Computed values

Al1 Au1 Se2 (space group No. 72), fluorine at the selenium position, defect formation energy minimized over growth conditions by r2SCAN+rVV10 with HSE06 band edges => formation energy with Fermi level at valence band top (charge +1) 2.18 eV, formation energy with Fermi level at valence band top (charge -1) 2.93 eV, formation energy with Fermi level at valence band top (charge -2) 5.03 eV, formation energy with Fermi level at valence band top (charge -3) 7.10 eV
monoclinic CaGe₂O₅, vacancy on the germanium sublattice, Wyckoff position 4e (0, 0.69, 0.25), at the chemical potential limit most favorable to the defect by r2SCAN with HSE06 band edges => formation energy with Fermi level at valence band top (charge +3) 1.69 eV, formation energy with Fermi level at valence band top (charge +2) 2.17 eV, formation energy with Fermi level at valence band top (charge +1) 3.68 eV, formation energy with Fermi level at valence band top (charge 0) 5.67 eV, formation energy with Fermi level at valence band top (charge -1) 8.12 eV
CuAu-ordered CuInS₂, vacancy on the sulfur sublattice, defect formation energy minimized over growth conditions by r2SCAN with HSE06 band edges => formation energy with Fermi level at valence band top (charge 0) 0.97 eV, formation energy with Fermi level at valence band top (charge -1) 2.48 eV
Mg1 S4 Zn3 (space group No. 215), zinc-on-magnesium antisite defect, defect formation energy minimized over growth conditions by r2SCAN with HSE06 band edges (remark: Its formation energy is below zero at every Fermi level, so either the crystal takes up this defect in bulk, or a competing phase that would limit it isn't listed) => formation energy with Fermi level at valence band top (charge +2) 0.34 eV, formation energy with Fermi level at valence band top (charge 0) -0.11 eV